DFT results

At the PET-MAD-S 1.6+D3(BJ) (machine-learned potential) level, K2AgCuTe2 (space group P-6m2) shows a G$_{VRH}$ of 18.69 GPa, an E$_{Hill}$ of 46.31 GPa, a C$_{11}$ of 80.53 GPa, a C$_{12}$ of 33.31 GPa, a C$_{13}$ of 12.64 GPa and a C$_{33}$ of 29.70 GPa.
According to DFT-r2SCAN, the (21-30) surface of CaRh3B2 (space group P6/mmm) has an E$_{surf}$ of 2.11 J/m².
According to DFT-r2SCAN, Ba2CuCoN2 (space group P21/c) (remark: the magnetic order is undecided) has a maximum on-site magnetic moment of 1.48 μ_B, a saturation magnetisation μ_0M_s of 0.00 T and a magnitude of the spin polarisation P at the Fermi energy of 0.00 %.
According to DFT-r2SCAN, WCrAl (space group P3m1, trigonal) has a real dielectric function ε$_1$(633 nm) of 12 and an imaginary dielectric function ε$_2$(633 nm) of 31.
At the DFT-r2SCAN level, NaSrInF$_6$ (space group P312, trigonal) (at 7.5 gigapascals) shows a dilatation ΔV/V of -11.11 %.
At the PBE0 level, InN shows a Debye temperature θ$_D$ of 400 K. Experimentally, InN (P63mc) has a Debye temperature of 660 K (298 K).
At the DFT-r2SCAN level, LaOSe (space group I4/mmm) shows an energy above the hull (EAH) of 40 meV atom⁻¹, an E$_{coh}$ of 5.93 eV/atom and a mass per unit volume of 5.79 g/cm3.
According to r²SCAN+rVV10, C$_8$H$_{16}$CuIN$_4$S$_2$ (space group C2/c, monoclinic) has a number of 2p electrons per nitrogen atom in filled states of 3.3, an occupied N 2p band centre relative to the VBM of -5.82 eV, a number of 1s electrons per hydrogen atom in filled states of 0.6, an occupied H 1s band centre relative to the VBM of -6.30 eV, a number of 3d electrons per copper atom in filled states of 9.8 and an occupied Cu 3d band centre relative to the VBM of -1.00 eV.
At the r²SCAN+rVV10 and r²SCAN level, CuAlSnSe$_4$ (space group I-4, tetragonal) shows a highest electromechanical coupling k² in the thickness-shear mode of 1.0 %, a thin-film piezo coefficient e31f (max.) of 0.17 C m⁻² and a maximum thin-film energy harvesting figure of merit of 0.34 GPa.
According to a dielectric-dependent hybrid + spin-orbit coupling, the LaLuO$_3$/BaZr$_{0.75}$Sn$_{0.25}$O$_3$ interface on LaLuO$_3$(001) has a valence band offset (LaLuO$_3$ relative to BaZr$_{0.75}$Sn$_{0.25}$O$_3$) of 0.734 eV, a theoretical band gap of LaLuO$_3$ of 6.562 eV and a theoretical band gap of BaZr$_{0.75}$Sn$_{0.25}$O$_3$ of 5.441 eV.
At the DFT-r2SCAN level, a neutral Cr-site vacancy in CrMnRuSb (space group F-43m, cubic) (supercell size: 32 atoms) shows an average outward displacement of the defect's nearest neighbors of -0.132 angstrom and a maximum atomic displacement in the host lattice of 0.154 angstrom.
According to DFT-HSE06, an O-site vacancy in melt-quenched amorphous O-Ge (33.3 at.% Ge, balance O) (remark: this method missed its lab check; a learned potential made the glass) has a σ of the vertical level E − E$_V$ over sites, q = +1 → 0 of 0.58 eV, a σ of the vertical level E − E$_V$ over sites, q = -1 → 0 of 0.65 eV and a σ of the vertical level E − E$_V$ over sites, q = -2 → -1 of 0.29 eV.
According to DFT-r2SCAN, Cs$_2$KZrF$_6$ (space group R-3, rhombohedral) has a net magnetic moment μ of 0.00 Bohr magnetons per atom.
According to r²SCAN with HSE06 band edges, La-site Cr in SrLa$_2$O$_4$ (space group Fd-3m, cubic) has a (3+/2+) defect level above the top of the valence band of 0.89 eV, a (3+/2+) defect level below the bottom of the conduction band of 4.26 eV, a (2+/+) defect level above the top of the valence band of 1.81 eV, a (2+/+) defect level below the bottom of the conduction band of 3.33 eV, a (+/0) defect level above the top of the valence band of 2.22 eV and a (+/0) defect level below the bottom of the conduction band of 2.92 eV.
According to DFT-HSE06, Fr2PbBr2Cl2 (space group I4/mmm) has a theoretical VBM–CBM gap of 3.25 eV.
At the r²SCAN shifted to the HSE06 gap level, ordered Zr$_{0.5}$Ti$_{0.5}$O$_2$ (space group C2/m, monoclinic) shows a long-wavelength limit of the optical refractive index n$_∞$ of 2.07, an ε$_{inf}$ of 4.29, a n(589 nm) of 2.13, a long-wavelength refractive-index anisotropy of 0.088, a birefringence Δn at 589 nm of 0.098 and an Abbe value of 27. Measurements on Zr0.5Ti0.5O2 (Pbcn) find a refractive index of 2.2 (film, at 500 nm).